Simulation summary

compound; theory; remark; valence offset (film less substrate) [eV]; conduction offset (film less substrate) [eV]
tetragonal AgInS2(110)/tetragonal ZnSiAs2(110) heterojunction; DFT-HSE06; not checked against measurements; -0.85; -1.08
tetragonal Sm2O2Te(102)/PbFCl-type NdSF(001) heterojunction; r2SCAN+rVV10 with HSE06 band edges; 4f levels left out; 1.51; 1.48